Calculated properties

formula; space group; theory; result
tetragonal strontium ruthenium antimonide (SrRuSb2); No. 129; r²SCAN+D3(BJ)-ATM; unit-cell volume (Z = 2) 209.8 Å³
cubic LaAlO3; Pm-3m; DFT (LDA); "cell volume 52.50 Å³; number of formula units Z 1"
orthorhombic lutetium yttrium sulfide (Lu3YS6); No. 43; DFT-r2SCAN; "cell volume V 1958 Å³; number of atoms in the cell 80; volume per atom 24.48 Å³"
monoclinic RuNiGeSi; No. 4; PW91; conventional cell volume (Z = 2) 104.9 Å³
monoclinic silver indium tin sulfide (AgInSn2S6); No. 12; DFT-PBEsol; "unit cell volume 450.4 Å³; number of atoms in the cell 20; volume per atom 22.52 Å³"
tetragonal hafnium nickel silicide (HfNiSi); No. 129; HISS; "unit cell volume 87.64 Å³; number of atoms in the cell 6"
Pb4MgS3Se2; I4mm; DFT-PBEsol; "unit-cell volume 508.2 Å³; number of atoms in the cell 20"
tetragonal potassium phosphide (KP3); No. 140; MACE-MPA-0 (machine-learned potential); "cell volume 482.5 Å³; number of atoms in the cell 16"